At the DFT-r2SCAN level, LuCuS₂ (No. 156) shows a S_vib(50 K) of 15.6 J/(mol K), a S_vib(100 K) of 46.0 J/(mol K), a S_vib(200 K) of 96.0 J/(mol K), a S_vib(298 K) of 131.6 J/(mol K), a S_vib(600 K) of 198.4 J/(mol K) and a S_vib(1000 K) of 248.8 J/(mol K).

At the DFT-r2SCAN level, Y₃Ga₅Al₆ (No. 59) shows an energy above the ground-state hull of 26 meV atom⁻¹, a cohesive energy per atom of 3.89 eV atom⁻¹, a DOS at EF of 0.20 per eV per atom, a γ_bare of 6.6 mJ/(mol K²) and a density of 4.88 g cm⁻³.

According to PBEsol+DMFT, Sc₃CoPt₂ (No. 123) has a linear specific heat coefficient γ of 14.532 mJ/(mol K²).

According to a learned potential, harmonic, on a structure that the potential relaxed and DFT didn't, LaAgZnAs₂ (No. 156) has an ω_upper/ω_lower of the lowest phonon gap (MLIP, 1 if none) of 1, a MLIP zero-point energy E_ZPE of 23.9 meV atom⁻¹ and a harmonic lattice entropy at 298 K from ML force field phonons of 198.5 J/(mol K).

At the r2SCAN+U level, Mn(NO3)2 (Pa-3) shows a S_vib(50 K) of 20.7 J/(mol K), a S_vib(100 K) of 63.0 J/(mol K), a S_vib(200 K) of 132.3 J/(mol K), a S_vib(298 K) of 183.6 J/(mol K), a S_vib(600 K) of 297.0 J/(mol K) and a S_vib(1000 K) of 397.8 J/(mol K).

At the PBEsol+DMFT level, Cr₂B₃ (No. 63) ([100]–[001] shear strain: +2.4%) shows a linear specific heat coefficient γ of 11.035 mJ/(mol K²).

At the DFT-r2SCAN level, SrCu₂O₂ (No. 141) shows a static bulk modulus of 76 GPa, a B(0 K) of 74 GPa, a B(300 K) of 71 GPa, a Cp(300 K) of 108.5 J/(mol K) and a specific heat c at T = 300 K of 0.439 kJ/(kg K).

According to PBEsol+DMFT, PdNi₄Cu₄ (No. 139) has a linear specific heat coefficient γ of 51.579 mJ/(mol K²).